a model fitted to full electron-phonon transport (PBEsol, on bands fitted to HSE06's, with spin-orbit coupling) predicts that Ag2ZnSiTe4 (No. 82) (carriers: electrons) (remark: not converged) has a best power factor with electrons, as a mean over directions, by a model fitted to full matrix elements of 12 μW/(cm K²).

a model fitted to full electron-phonon transport (PBEsol, on bands fitted to HSE06's, with spin-orbit coupling) predicts that ZnSiAsP (I212121) has a best power factor with electrons, as a mean over directions, by a model fitted to full matrix elements of 21 μW/(cm K²).